Simulation summary

Compound  Space group  Theory  ħω_p [eV]  RMS Fermi velocity [×10⁵ m/s]  Electrical resistivity times electron MFP [×10⁻¹⁶ Ω m²]  Lowest free-carrier plasma energy [eV]  Largest principal plasma frequency [eV]  ρ$_{0λ}$ along the best axis [×10⁻¹⁶ Ω m²]
Ti3VPd  Ima2  r2SCAN  1.72  1.55  28.7  1.46  2.07  20.3